Simulation summary

Bi<sub>2</sub>BeCs<sub>4</sub> [#166]; r2SCAN+rVV10; energy separation between the two highest valence bands: 0.12 eV
GeSi<sub>5</sub> [#119], uniaxially strained by -2.4% along [001]; DFT-r2SCAN; atomic volume: 20.3 Å³/atom
TlCl<sub>2</sub> (001) surface [#88], outermost layer Cl, subsurface Tl; r2SCAN+rVV10; perpendicular relaxation of the outermost chlorine atoms away from the slab's central plane: -0.04 angstrom
GaMg<sub>2</sub>La<sub>3</sub> [#164]; DFT-r2SCAN; magnitude of C<sub>Q</sub>(Ga): 0.635 MHz; frequency of the uppermost Ga NQR line: 0.317 MHz
indium fluoride [#221]; DFT-r2SCAN; energy above hull (E<sub>hull</sub>): 18 meV atom⁻¹; cohesive energy per atom: 4.05 eV/atom; volumetric mass density: 4.03 g/cc; vs observed: InF3 (R-3c): cohesive energy 4.31 eV per atom (heats of formation); InF3 (hexagonal, R-3c): density 4.39 g/cm³ (298 K)
Li2Ca3O4 [R-3m]; DFT-HSE06; theoretical bandgap: 5.71 eV
La<sub>4</sub>GeTe<sub>2</sub>Se [#10]; r2SCAN+rVV10; 5d-projected electron count per La site in the occupied bands: 2.1; centre of gravity of the occupied La 5d states with respect to the Fermi energy: -2.79 eV; 4f-projected electron count per La site in the occupied bands: 0.2; centre of gravity of the occupied La 4f states with respect to the Fermi energy: -2.08 eV; 4s-projected electron count per Ge site in the occupied bands: 1.3; centre of gravity of the occupied Ge 4s states with respect to the Fermi energy: -7.78 eV
Y<sub>2</sub>TeSe<sub>2</sub> [#71], selenium vacancy defect; r2SCAN+rVV10 with HSE06 band edges (remark: further charges may be stable); ZPL energy for hole capture by the +1 charge state: 1.25 eV; relaxation energy E<sub>rel</sub> (hole capture, initial charge +1): 0.67 eV; ⟨ħω⟩ (h⁺ capture, initial q = +1): 17 meV; lower limit on the Huang–Rhys factor for hole capture by a center of charge +1: 38.2; ΔE<sub>b</sub> (classical, nonradiative hole capture, q = +1): 0.13 eV; emission maximum assuming radiative hole capture by a center of charge +1: 0.58 eV
SnPd<sub>4</sub>Sc [#12]; DFT-r2SCAN; maximum ρλ over the transport axes: 17.1 ×10⁻¹⁶ Ω m²
Nd<sub>4</sub>N<sub>2</sub>Se<sub>3</sub> [#15]; DFT-r2SCAN; ε(0): 19.2
Ag<sub>5</sub>PS<sub>4</sub>Cl<sub>2</sub> [#38], free carriers (electrons); r2SCAN + SOC; absolute Seebeck coefficient S(T = 600 K) at doping level N = 1e+18 cm⁻³: -414 uV/K; absolute Seebeck coefficient S(T = 600 K) at doping level N = 1e+19 cm⁻³: -223 uV/K; absolute Seebeck coefficient S(T = 600 K) at doping level N = 1e+20 cm⁻³: -76 uV/K
HgMg<sub>5</sub>O<sub>6</sub> [#38]; MVS; CBM effective mass: 0.38 m₀
Al<sub>8</sub>Cu<sub>9</sub>Rh [#164], neutral copper vacancy defect, Cu-rich growth conditions; DFT-r2SCAN; ΔE<sub>f</sub>: 0.14 eV
HoMgSn [I4/mmm]; DFT-r2SCAN; B<sub>0</sub>: 63 GPa
beta-lanthanum disulfide, bromine atom occupying a sulfur lattice site, Wyckoff position 4c at (0.39, 0.25, 0.14); r2SCAN with HSE06 band edges; transition level ε(+1/0) measured from the VBM: 1.29 eV; transition level ε(+1/0) measured down from the CBM: 0.02 eV
TmRh3C [Pm-3m], conduction electrons; DFT-HSE06; maximum PF/τ at 300 K: 1.3 ×10¹⁰ W/(m K² s); maximum PF/τ at 600 K: 4.5 ×10¹⁰ W/(m K² s); maximum PF/τ at 900 K: 6.9 ×10¹⁰ W/(m K² s)
InGeSe [R-3m]; r2SCAN+rVV10; energy above hull (E<sub>hull</sub>): 6 meV atom⁻¹; cohesive energy per atom: 3.57 eV/atom; volumetric mass density: 5.41 g/cc
AgPd<sub>2</sub>La<sub>2</sub> [#127]; DFT-r2SCAN; average QTAIM atomic volume of La: 22.3 Å3; average QTAIM atomic volume of Pd: 24.6 Å3; average QTAIM atomic volume of Ag: 27.3 Å3
chromium diboride [#194]; DFT-r2SCAN; CIE 1976 lightness: 73; a* value: 1; colour coordinate b*: -4; chroma in the CIE L*a*b* colour space: 4
Cd<sub>2</sub>Au<sub>4</sub>Ca [#139]; the Boltzmann equation for a metal (r2SCAN, scaled by Ziman's formula, with PBEsol's spin-orbit correction); r2SCAN Ziman electron-phonon resistivity at 77 K, SOC-corrected where applicable: 3.41 μΩ-cm
NiBaN [#62]; PBEsol+DMFT at 600 K with a fixed double counting, paramagnetic; paramagnetic DMFT band gap: 0.0 eV; mass enhancement m*/m from DFT+DMFT: 1.71; γ<sub>DMFT</sub> per f.u.: 8.6 mJ/(mol K²); maximum root-mean-square z component of the instantaneous local moment in DMFT: 1.09 Bohr magnetons; largest screened local moment along one axis from paramagnetic DMFT: 0.27 Bohr magnetons
BiCa<sub>3</sub>N [#194]; r2SCAN+rVV10; net spin moment: 0.00 Bohr magnetons per atom
cubic Laves phase LaAl2 [Fd-3m]; rVV10; B<sub>0</sub>: 69 GPa; vs observed: bulk modulus 69 GPa
Ni<sub>3</sub>PdCo<sub>2</sub>Fe<sub>4</sub> [#38]; DFT-PBEsol; formation energy per atom: 0.00 eV/atom
KNbOBr2Cl2 [C2]; r2SCAN+rVV10; V<sub>zz</sub> at the Br nucleus: 19.0 ×10²¹ V/m²; η<sub>Q</sub>(Br): 0.39; magnitude of C<sub>Q</sub>(Br): 142 MHz; frequency of the uppermost Br NQR line: 72.8 MHz; V<sub>zz</sub> at the Cl nucleus: 8.58 ×10²¹ V/m²; η<sub>Q</sub>(Cl): 0.34
Cs<sub>3</sub>SbTe<sub>3</sub> [#160], zinc atom occupying an antimony lattice site, 1 in every 4 substituted; DFT-r2SCAN; lattice parameter a: 12.21 angstrom; c-axis lattice parameter: 7.822 angstrom; doped-site bond distance d<sub>avg</sub>, averaged over the 3 nearest neighbours: 2.574 angstrom; change in cell volume per atom: -0.873 %
Ba8Ag2Ge [Cm]; DFT-r2SCAN; net spin moment: 0.13 Bohr magnetons per atom
Ba<sub>2</sub>TlSbO<sub>6</sub> [#225], free carriers (electrons); r2SCAN + SOC (remark: The undoped crystal's own electrons and holes change the coefficient by 10 μV/K or more up to 10¹⁹ per cm³ at 600 K and up to 10¹⁹ at 900 K, and the second set's often at heavier doping and lower temperature too. Those values hang on the gap, and on giving electrons and holes the same relaxation time. r2SCAN usually makes a gap too narrow. HSE06 gives these bands a gap of 1.10 eV); maximum PF/τ at 300 K: 1.3 ×10¹⁰ W/(m K² s); maximum PF/τ at 600 K: 3.5 ×10¹⁰ W/(m K² s); maximum PF/τ at 900 K: 6.2 ×10¹⁰ W/(m K² s)
Sc<sub>2</sub>Te<sub>5</sub>O<sub>13</sub> [#2]; r2SCAN+rVV10 and r2SCAN; Froehlich coupling parameter of the electron polaron: 3.08; e⁻ polaron binding energy: 193 meV; electron polaron effective mass: 3.1 m₀; effective LO phonon energy ħω_LO: 60 meV
GdYBr3 [C2/m]; DFT-HSE06; theoretical lowest direct bandgap: 1.05 eV
C<sub>8</sub>H<sub>6</sub>N<sub>4</sub>O<sub>2</sub> [#14]; r2SCAN+rVV10; energy above hull (E<sub>hull</sub>): 294 meV atom⁻¹; cohesive energy per atom: 5.14 eV/atom; volumetric mass density: 1.67 g/cc
platinum digermanide (011) surface [#58]; DFT-r2SCAN; E<sub>vac</sub> − E<sub>F</sub>: 4.71 eV